Simulation summary

At the r2SCAN+U level, FePdF6 (C2/m) shows a magnetic moment of 4.0 μB per formula unit. At the LDA level, Cs2CuF4 (I4/mmm) (remark: other calculations of this phase find no net moment) shows a magnetic moment of 0.97 μB per formula unit.